DFT results

2H delafossite InCuO2
functional: PBEsol
volume of the conventional unit cell: 109.5 Å³
number of atoms in the cell: 8
volume per atom: 13.69 Å³

Cu-Al compound Cu2Al3 (space group P-3m1, No. 164)
functional: r2SCAN
volume of the conventional unit cell (Z = 1): 72.70 Å³
volume per atom: 14.54 Å³

W8LiSi16N32 (space group Cm, No. 8)
functional: r2SCAN
volume of the conventional unit cell: 1240 Å³
number of atoms in the cell: 114

Cs2CdZn2S4 (space group C2/m)
functional: r2SCAN+rVV10
volume of the conventional unit cell: 458.3 Å³
number of atoms in the cell: 18

Ni13As2 (nickel arsenide) (space group P-1, No. 2)
functional: r2SCAN
volume of the conventional unit cell (Z = 1): 164.7 Å³

Cu-Al-Sn compound Cu6AlSn (space group Pmm2, No. 25)
functional: LDA
volume of the conventional unit cell (8 atoms): 99.51 Å³

Ti3MoGe2 (titanium molybdenum germanide) (space group P4/mmm, No. 123)
functional: mBEEF
volume of the conventional unit cell: 93.37 Å³
number of atoms in the cell: 6

Ta2Se (tantalum selenide) (space group P4/ncc, No. 130)
functional: r2SCAN+D4
volume of the conventional unit cell: 1190 Å³
number of atoms in the cell: 60

chalcopyrite AlCuSe2
functional: PBEsol
volume of the conventional unit cell: 340.1 Å³
number of atoms in the cell: 16
volume per atom: 21.26 Å³

Bi2O2S (space group I4/mmm)
functional: PBE
volume of the conventional unit cell: 182.0 Å³
number of atoms in the cell: 10

CaNbS3 (calcium niobium sulfide) (space group Pm-3m, No. 221)
functional: r2SCAN+SOC
volume of the conventional unit cell: 111.2 Å³
number of atoms in the cell: 5

BiPb4SbBr2 (space group P2/m, No. 10)
functional: PBEsol
volume of the conventional unit cell: 262.9 Å³
number of atoms in the cell: 8

ordered Ba2AuAs0.5P0.5 (space group P2/m, No. 10)
functional: r2SCAN
volume of the conventional unit cell (8 atoms): 299.3 Å³

wurtz-stannite SnCdLi2S4
functional: HSE06+D3
volume of the conventional unit cell (16 atoms): 344.8 Å³

Ba2La6O11 (barium lanthanum oxide) (space group R-3m, No. 166)
functional: r2SCAN+rVV10
volume of the conventional unit cell (hexagonal axes): 983.8 Å³
number of formula units Z: 3

InGe2SbTe5 (space group P3m1)
functional: LDA
volume of the conventional unit cell: 253.4 Å³
number of atoms in the cell: 9

Mg4VO5 (magnesium vanadium oxide) (space group I4/m, No. 87)
functional: HSE06
remark: not the ground state
volume of the conventional unit cell: 189.1 Å³
number of atoms in the cell: 20

Ba-Zn compound BaZn2 (space group P6/mmm, No. 191)
functional: r2SCAN+rVV10
volume of the conventional unit cell (Z = 1): 82.74 Å³
volume per atom: 27.58 Å³

In2O3 (indium oxide) (space group C2/m, No. 12)
functional: WC
volume of the conventional unit cell: 268.9 Å³
number of formula units Z: 4

BaMo3N6 (barium molybdenum nitride) (space group P-62m, No. 189)
functional: r2SCAN
volume of the conventional unit cell (10 atoms): 147.8 Å³

Cd6S4SeTe (space group P3m1, No. 156)
functional: PBEsol
volume of the conventional unit cell (12 atoms): 319.0 Å³
volume per atom: 26.58 Å³

ordered Cs0.5Rb0.5H (space group P4/mmm, No. 123)
functional: LDA
volume of the conventional unit cell: 106.2 Å³
number of atoms in the cell: 4

ordered Hf0.5Ti0.5O2 (space group I-4m2, No. 119)
functional: PBE
volume of the conventional unit cell (12 atoms): 155.1 Å³

rock-salt ScP (space group Fm-3m)
functional: PET-OMAD-S (machine-learned potential)
volume of the conventional unit cell (8 atoms): 144.4 Å³

Ti-W compound TiW (space group P4/nmm, No. 129)
functional: rSCAN
volume of the conventional unit cell (4 atoms): 65.37 Å³

Cs2LiCeI6 (space group Fm-3m)
functional: r2SCAN+U
volume of the conventional unit cell: 1816 Å³
number of formula units Z: 4

AuAgK2SeS (space group Cm, No. 8)
functional: r2SCAN+SOC
volume of the conventional unit cell: 629.5 Å³
number of formula units Z: 4
volume per atom: 26.23 Å³

MnFeAl3Si (space group P42/mnm)
functional: r2SCAN
volume of the conventional unit cell: 592.8 Å³
number of formula units Z: 8

Y4FeBi (space group C2/c)
functional: r2SCAN
volume of the conventional unit cell: 679.2 Å³
number of formula units Z: 4

K2ZrO3 (potassium zirconium oxide) (space group Pnma, No. 62)
functional: HSE06+D3
volume of the conventional unit cell (Z = 4): 409.2 Å³

rocksalt PbSe (space group Fm-3m, No. 225)
functional: vdW-DF-cx
volume of the conventional unit cell (Z = 4): 235.3 Å³

Mo-W-Cr compound Mo2W6Cr (space group Immm, No. 71)
functional: r2SCAN+rVV10
volume of the conventional unit cell (Z = 2): 275.0 Å³
volume per atom: 15.28 Å³